First-principles data

* ScInS2 (#194): DFT (r2SCAN) average net Bader charge per Sc atom 1.86 e, average net Bader charge per In atom 0.70 e, average net Bader charge per S atom -1.28 e
* La3Ru (#62): DFT (r2SCAN) average net Bader charge per La atom 0.65 e, average net Bader charge per Ru atom -1.96 e
* Co3(N2H4)2(N3)6 (P21/c): DFT (r2SCAN) average net Bader charge per Co atom 1.35 e, average net Bader charge per N atom -0.34 e, average net Bader charge per H atom 0.44 e
* Rb3NdTb2S6 (C2/m): r2SCAN+rVV10 average net Bader charge per Rb atom 0.80 e, average net Bader charge per Nd atom 1.96 e, average net Bader charge per Tb atom 1.97 e, average net Bader charge per S atom -1.38 e
* Pd12Cu6In (#148): DFT (r2SCAN) average net Bader charge per Pd atom -0.20 e, average net Bader charge per Cu atom 0.25 e, average net Bader charge per In atom 0.88 e
* PtI2Cl2 (Cmmm): r2SCAN+rVV10 average net Bader charge per Pt atom 0.43 e, average net Bader charge per I atom 0.23 e, average net Bader charge per Cl atom -0.44 e
* LuP5O14 (#15): DFT (r2SCAN) average net Bader charge per Lu atom 2.41 e, average net Bader charge per P atom 3.88 e, average net Bader charge per O atom -1.56 e
* BiMgO3 (#146): DFT (r2SCAN) average net Bader charge per Bi atom 2.23 e, average net Bader charge per Mg atom 1.76 e, average net Bader charge per O atom -1.33 e
* C5H11GdO8 (P21/m): r2SCAN+rVV10 average net Bader charge per Gd atom 2.29 e, average net Bader charge per H atom 0.28 e, average net Bader charge per C atom 0.98 e, average net Bader charge per O atom -1.29 e
* CaPd2Au (#123): DFT (r2SCAN) average net Bader charge per Ca atom 1.35 e, average net Bader charge per Pd atom -0.39 e, average net Bader charge per Au atom -0.57 e
* CdO (P63/m): DFT (r2SCAN) average net Bader charge per Cd atom 1.21 e, average net Bader charge per O atom -1.21 e
* Sr5MnFe4O10 (#69): r2SCAN+U average net Bader charge per Sr atom 1.57 e, average net Bader charge per Mn atom 1.24 e, average net Bader charge per Fe atom 1.25 e, average net Bader charge per O atom -1.41 e